SrCu<sub>2</sub>Sn<sub>2</sub> (P-1)
functional: SevenNet-0 (machine-learned potential)
cell volume V: 113.5 Å³
number of formula units Z: 1

zinc-blende ZnSe (F-43m)
functional: Stillinger-Weber (force field)
cell volume V (8 atoms): 182.2 Å³

divanadium hydride (C2/m)
functional: PET-OMAD-S (machine-learned potential)
cell volume V: 55.76 Å³
number of formula units Z: 2
volume per atom: 9.293 Å³

V<sub>8</sub>Ga<sub>2</sub>PbSi (I4/mmm)
functional: PBEsol
cell volume V (Z = 2): 334.8 Å³

Bi2MnTe4 (R-3m)
functional: r²SCAN
cell volume V (hexagonal axes): 696.4 Å³
number of formula units Z: 3

Na4HgBr4 (I4/m)
functional: r2SCAN+rVV10
cell volume V: 540.4 Å³
number of atoms in the cell: 18

GeSi<sub>2</sub> (P-3m1)
functional: PBEsol
cell volume V (12 atoms): 251.9 Å³

Sc<sub>2</sub>Fe<sub>5</sub>AlB<sub>2</sub> (P4/mbm)
functional: r²SCAN
cell volume V: 238.8 Å³
number of atoms in the cell: 20

ordered ZnSe<sub>0.5</sub>Te<sub>0.5</sub> (P-6m2)
functional: MACE-MPA-0 (machine-learned potential)
cell volume V (4 atoms): 86.81 Å³

Hg<sub>2</sub>Sn<sub>2</sub>AsSb<sub>3</sub> (C2)
functional: vdW-DF2
cell volume V (16 atoms): 616.2 Å³

phosphorus(III) iodide (P6<sub>3</sub>)
functional: r2SCAN+D3(BJ)
cell volume V (Z = 2): 322.7 Å³
volume per atom: 40.34 Å³

Cs<sub>2</sub>Ag<sub>2</sub>PaTe<sub>4</sub> (C2/m)
functional: r2SCAN+rVV10
cell volume V: 636.8 Å³
number of formula units Z: 2
volume per atom: 35.38 Å³

Cs₂ThBr₆ (Fm3̄m, no. 225)
functional: r2SCAN+rVV10
cell volume V (36 atoms): 1372 Å³

Sc<sub>2</sub>ZrAu<sub>3</sub> (P2/m)
functional: r²SCAN
cell volume V (6 atoms): 117.0 Å³
volume per atom: 19.50 Å³

RbTlO (P4/nmm)
functional: revPBE+D3(BJ)
remark: doubtful: it relaxed to a cell whose proportions differ from the given one's by over 8%
cell volume V (Z = 2): 192.7 Å³
volume per atom: 32.12 Å³

ScNi<sub>3</sub>B<sub>2</sub> (P6/mmm)
functional: optB88-vdW
cell volume V (6 atoms): 63.16 Å³

Au4MoTe4 (P21)
functional: r2SCAN+rVV10
cell volume V (54 atoms): 1483 Å³

PdHgIn<sub>4</sub> (Fd-3m)
functional: r²SCAN
cell volume V (96 atoms): 2334 Å³

ScNiPt4 (Cmmm)
functional: PBEsol
cell volume V (Z = 2): 193.5 Å³
volume per atom: 16.12 Å³

La<sub>2</sub>IrCu<sub>3</sub> (R-3m)
functional: r²SCAN
cell volume V (hexagonal axes): 327.8 Å³
number of atoms in the cell: 18

TiRh<sub>2</sub>Sn<sub>2</sub> (Pmmn)
functional: r²SCAN
cell volume V (10 atoms): 183.9 Å³

Sr2Pd4ZnPb3 (P-4m2)
functional: SevenNet-0 (machine-learned potential)
cell volume V (10 atoms): 245.4 Å³
volume per atom: 24.54 Å³

LiThPd<sub>2</sub>As<sub>2</sub> (P6<sub>3</sub>/mmc)
functional: r²SCAN
cell volume V: 218.9 Å³
number of atoms in the cell: 12

rubidium aluminium molybdate (P-3)
functional: r²SCAN
cell volume V (Z = 1): 198.7 Å³

MgScVO<sub>4</sub> (Imma)
functional: r²SCAN
cell volume V: 313.9 Å³
number of formula units Z: 4
volume per atom: 11.21 Å³

ErOsSi (Pnma)
functional: r²SCAN
cell volume V: 209.5 Å³
number of atoms in the cell: 12

CsAsTeO<sub>6</sub> (P312)
functional: r²SCAN
cell volume V (Z = 1): 150.8 Å³

In<sub>4</sub>Al<sub>2</sub>SbAs<sub>5</sub> (P3m1)
functional: GAM
cell volume V: 356.8 Å³
number of formula units Z: 1

CuZn2F6 (P21/c)
functional: r²SCAN
cell volume V (Z = 2): 218.2 Å³
volume per atom: 12.12 Å³

Ag<sub>2</sub>Ni<sub>2</sub>AsO<sub>6</sub> (C2/m)
functional: r²SCAN
cell volume V (Z = 2): 269.3 Å³
volume per atom: 12.24 Å³

WPt<sub>6</sub>Cu (P4/mmm)
functional: r²SCAN
cell volume V: 118.6 Å³
number of atoms in the cell: 8

Cu<sub>4</sub>Te<sub>3</sub>S (I-42m)
functional: r2SCAN+rVV10
cell volume V: 358.1 Å³
number of formula units Z: 2
volume per atom: 22.38 Å³